Simulation summary

Q: What does r²SCAN+U give for RbKCoO3 (Cmcm)?
A: The unit cell volume (24 atoms) is 404.6 Å³ and the volume per atom is 16.86 Å³.

Q: What does DFT (r2SCAN) give for AlCa$_4$Cu$_6$InSn$_8$ (I$\bar{4}$2m)?
A: The conventional cell volume is 882.0 Å³ and the number of formula units Z is 2.

Q: What does SevenNet-l3i5 (machine-learned potential) give for Al$_7$Ti (Fm$\bar{3}$m)?
A: The unit cell volume is 516.5 Å³ and the number of atoms in the cell is 32.

Task: estimate the DFT (PBEsol) result for Hf4In2BN (P-3m1).
Answer: cell volume (8 atoms) 139.7 Å³ and volume per atom 17.47 Å³

Q: What does r²SCAN+D4 give for Ruddlesden-Popper O$_4$Sr$_2$Ti (I4/mmm)?
A: The cell volume is 189.1 Å³ and the number of formula units Z is 2.

Q: What does DFT (PBEsol) give for BNi$_2$ (Fm$\bar{3}$m)?
A: The volume of the unit cell is 110.9 Å³ and the number of atoms in the cell is 12.

Q: What does hybrid DFT (HSE06) give for CdCu$_2$S$_3$SeSi (Cm)?
A: The unit cell volume (16 atoms) is 323.4 Å³ and the volume per atom is 20.21 Å³.

Q: What does DFT (r2SCAN) give for As$_4$Cd$_2$GeSn (P1)?
A: The unit cell volume (16 atoms) is 434.4 Å³.

Q: What does r²SCAN+rVV10 give for BiK$_3$O (Cm)?
A: The conventional cell volume is 939.3 Å³ and the number of formula units Z is 6.

Task: estimate the DFT (PBEsol) result for gamma-AlTi.
Answer: unit cell volume 31.54 Å³ and number of formula units Z 1

Task: estimate the DFT (PBEsol) result for NbTaC (P21/m).
Answer: unit cell volume (6 atoms) 82.32 Å³

Task: estimate the DFT (r2SCAN) result for AgCuO$_4$S (I$\bar{4}$).
Answer: cell volume (14 atoms) 185.7 Å³ and volume per atom 13.27 Å³

Q: What does GFN1-xTB (tight binding) give for B$_4$N$_3$P (P3m1)?
A: The unit cell volume (Z = 1) is 58.67 Å³ and the volume per atom is 7.333 Å³.

Q: What does r²SCAN+U give for AlFeO$_6$Sc$_2$ (P$\bar{6}$m2)?
A: The unit-cell volume is 108.2 Å³ and the number of atoms in the cell is 10.

Task: estimate the DFT (PBE) result for MoN$_6$Ta$_2$W$_3$ (Amm2).
Answer: unit cell volume 252.9 Å³, number of formula units Z 2 and volume per atom 10.54 Å³

Q: What does DFT (r2SCAN) give for AlCuSe$_2$ (Pna2$_1$)?
A: The cell volume is 346.2 Å³ and the number of atoms in the cell is 16.

Task: estimate the DFT (PBEsol) result for BiIn$_2$Sb (P$\bar{4}$m2).
Answer: unit cell volume (4 atoms) 145.0 Å³

Q: What does r²SCAN+D3(BJ) give for C$_{10}$H$_{12}$N$_2$O$_8$S$_2$ (P$\bar{1}$)?
A: The unit cell volume is 344.6 Å³ and the number of formula units Z is 1.

Task: estimate the DFT (r2SCAN) result for Ag$_2$O$_4$Pu (P2/m).
Answer: conventional cell volume 128.9 Å³, number of formula units Z 1 and volume per atom 18.41 Å³

Q: What does DFT (r2SCAN) give for CdK$_2$O$_2$ (Pbcn)?
A: The unit cell volume (Z = 4) is 381.4 Å³.

Task: estimate the DFT (PBE) result for A15 IrTi$_3$ (Pm$\bar{3}$n).
Answer: cell volume 126.1 Å³ and number of formula units Z 2

Q: What does DFT (PBEsol) give for AuCuK$_2$Te$_2$ (C2/m)?
A: The conventional cell volume (Z = 2) is 417.8 Å³.

Q: What does DFT (r2SCAN) give for Fe13Ga3 (Pm-3m)?
A: The unit cell volume is 192.6 Å³, the number of formula units Z is 1 and the volume per atom is 12.04 Å³.

Q: What does DFT (r2SCAN) give for Ge$_3$Sn$_2$ (Imm2)?
A: The unit cell volume (20 atoms) is 552.5 Å³ and the volume per atom is 27.62 Å³.